GaBP<sub>2</sub> (space group R3m) (+4.5% strain applied along the [11-20] axis) was studied in DFT (r2SCAN), where its calculated band gap equals 0.31 eV.

Within DFT (r2SCAN), AlPd<sub>2</sub>Li (space group Fm-3m) is found to have a phonon-limited resistivity at 300 K along the best direction in r2SCAN of 5.96 μΩ cm, a ratio of the highest to the lowest resistivity by direction in r2SCAN of 1, a phonon-limited resistivity at 77 K by Ziman's formula of 1.00 μΩ cm, a rise of the phonon-limited resistivity with temperature at 300 K in r2SCAN of 0.37 % per K, a Drude lifetime of the electrons at 300 K in r2SCAN of 15.2 fs and a plasma energy in r2SCAN of 7.36 eV.